Calculated properties

Na₂Ti₃O₇ (#11) by r2SCAN shifted to the HSE06 gap → long-wavelength refractive index 2.02, electronic part of the relative permittivity (ε_el) 4.06, RI at 589 nm 2.07, long-wavelength birefringence 0.075, birefringence Δn at 589 nm 0.078, Abbe number V_d 26
wurtzite-stannite Cu₂CdSiS₄ by an optimally tuned hybrid with spin-orbit coupling → computed bandgap 2.6 eV [measured: band gap 2.45 eV (orthorhombic)]